Calculated properties

Cu4As (I4/m), uniaxial ε_[110] = +2.4%, ε⊥ = 0 by DFT-r2SCAN -> lowest ω_opt(Γ) (< 0 if imaginary) 101.6 cm^-1
Cs2TiClBr5 (I4mm) by TPSSh -> atomic volume 37.3 Å³ per atom